Calculated properties

HSE gives a F-for-O substitution (F_O) in spinel zinc indate a (+1/0) donor level above the valence band of 2.92 eV and a (+1/0) donor level below the conduction band of 0.03 eV. r²SCAN gives Mg2SeTe [I-42d, no. 122] (under biaxial strain of +1.5% in the (100) plane) a strain energy of 1.689 meV per atom and a mean in-plane stress σ_∥ (positive = tensile) of 0.602 GPa.